Simulation summary

## Rb₄PbNp₃O₁₂ (Im-3m, cubic)
r2SCAN meta-GGA results
conventional cell volume: 664.4 Å³
number of atoms in the cell: 40

## BaNi₂Ge (Pmmn, orthorhombic)
r2SCAN meta-GGA results
unit cell volume (8 atoms): 164.0 Å³

## WMo (Cmm2, orthorhombic)
PET-OMat-S (machine-learned potential) results
volume of the conventional unit cell: 255.8 Å³
number of atoms in the cell: 16

## Pb₂ZrTiO₆ (PZT 50/50) (P4/mmm, tetragonal)
SevenNet-0 (machine-learned potential) results
conventional cell volume (10 atoms): 138.0 Å³

## Ti₂Ga₃ (P4/m, tetragonal)
GGA-PBE results
cell volume V: 158.8 Å³
number of atoms in the cell: 10

## Sr2NpVO6 (P21/c)
r²SCAN+U results
unit cell volume (Z = 2): 272.4 Å³
volume per atom: 13.62 Å³

## Ag₂TiTeO₆ (R3, rhombohedral)
r2SCAN meta-GGA results
conventional cell volume (hexagonal axes): 394.8 Å³
number of atoms in the cell: 30

## TlHf₂N₃ (P-3m1, trigonal)
r²SCAN+rVV10 results
volume of the conventional unit cell: 85.26 Å³
number of atoms in the cell: 6
volume per atom: 14.21 Å³

## ZrRhGa (Pnma)
vdW-DF-C09 results
unit-cell volume: 201.3 Å³
number of formula units Z: 4

## ZrIrBi (F-43m)
GGA-PBEsol results
volume of the conventional unit cell: 262.6 Å³
number of formula units Z: 4

## SnGeO₄ (Cmmm, orthorhombic)
GGA-PBEsol results
volume of the unit cell: 129.3 Å³
number of atoms in the cell: 12

## α-MoSi2 (I4/mmm)
r²SCAN, at 300 K with vibrations results
cell volume V (Z = 2): 80.82 Å³